DFT results

| Crystal | Space group | Functional | Result |
|---|---|---|---|
| C14H11NO | P2_1 | r2SCAN+rVV10 | density of states effective mass for electrons 4.7 m_0; 300 K effective density of conduction-band states N_C 2.6e+20 cm^-3; CB1–CB2 separation 0.22 eV; hole effective mass 3.2 m_0; m_dh* 5.3 m_0; effective density of states for holes at T = 300 K 3.1e+20 cm^-3 |
| YZr3F15 | P-1 | r²SCAN | density of states effective mass for electrons 11 m_0; 300 K effective density of conduction-band states N_C 8.6e+20 cm^-3; CB1–CB2 separation 0.00 eV; hole effective mass 22 m_0; m_dh* 12 m_0; effective density of states for holes at T = 300 K 1e+21 cm^-3 |
| C6H16CoN10O8 | P-1 | r2SCAN+rVV10 | density of states effective mass for electrons 20 m_0; 300 K effective density of conduction-band states N_C 2.3e+21 cm^-3; energy difference from the first conduction band to the next with the same spin 0.94 eV; separation between E_c↑ and E_c↓ 0.96 eV; m_dh* 18 m_0; effective density of states for holes at T = 300 K 1.9e+21 cm^-3 |
| C10H8N2 | P2_1/c | r2SCAN+rVV10 | density of states effective mass for electrons 4.6 m_0; 300 K effective density of conduction-band states N_C 2.5e+20 cm^-3; CB1–CB2 separation 0.00 eV; hole effective mass 4.6 m_0; m_dh* 5.3 m_0; effective density of states for holes at T = 300 K 3.1e+20 cm^-3 |
| Li7NbN4 | P42/nmc | r²SCAN | density of states effective mass for electrons 1.4 m_0; 300 K effective density of conduction-band states N_C 4.1e+19 cm^-3; CB1–CB2 separation 0.15 eV; hole effective mass 1.5 m_0; m_dh* 1.6 m_0; effective density of states for holes at T = 300 K 5.3e+19 cm^-3 |
| ZrV2F8 | C2/m | r2SCAN+U | density of states effective mass for electrons 7.6 m_0; 300 K effective density of conduction-band states N_C 5.2e+20 cm^-3; energy difference from the first conduction band to the next with the same spin 0.33 eV; hole effective mass 7.2 m_0; m_dh* 15 m_0; effective density of states for holes at T = 300 K 1.4e+21 cm^-3 |
| K3LaAc2S6 | C2/m | r2SCAN+rVV10 | density of states effective mass for electrons 1.5 m_0; 300 K effective density of conduction-band states N_C 4.7e+19 cm^-3; CB1–CB2 separation 0.28 eV; hole effective mass 3.6 m_0; m_dh* 4.9 m_0; effective density of states for holes at T = 300 K 2.7e+20 cm^-3 |
| Pr2GeBrCl | P3m1 | r2SCAN+rVV10 | density of states effective mass for electrons 0.96 m_0; 300 K effective density of conduction-band states N_C 2.4e+19 cm^-3; CB1–CB2 separation 2.37 eV; hole effective mass 1.1 m_0; m_dh* 2.4 m_0; effective density of states for holes at T = 300 K 9.5e+19 cm^-3 |
| Na3RuO4 | C2/m | r²SCAN | density of states effective mass for electrons 9.9 m_0; 300 K effective density of conduction-band states N_C 7.8e+20 cm^-3; energy difference from the first conduction band to the next with the same spin 0.01 eV; hole effective mass 23 m_0; m_dh* 12 m_0; effective density of states for holes at T = 300 K 1.1e+21 cm^-3 |
| RbAg2MnCl6 | P-1 | r2SCAN+U+rVV10 | density of states effective mass for electrons 15 m_0; 300 K effective density of conduction-band states N_C 1.4e+21 cm^-3; energy difference from the first conduction band to the next with the same spin 3.62 eV; hole effective mass 5.6 m_0; m_dh* 6.8 m_0; effective density of states for holes at T = 300 K 4.5e+20 cm^-3 |
| KBiCu2S3 | P-1 | r²SCAN | density of states effective mass for electrons 2.7 m_0; 300 K effective density of conduction-band states N_C 1.1e+20 cm^-3; CB1–CB2 separation 0.33 eV; hole effective mass 1.8 m_0; m_dh* 2.0 m_0; effective density of states for holes at T = 300 K 7.4e+19 cm^-3 |
| AgHg2GaF8 | C2/m | r²SCAN | density of states effective mass for electrons 0.53 m_0; 300 K effective density of conduction-band states N_C 9.6e+18 cm^-3; CB1–CB2 separation 2.54 eV; hole effective mass 3.7 m_0; m_dh* 11 m_0; effective density of states for holes at T = 300 K 9.4e+20 cm^-3 |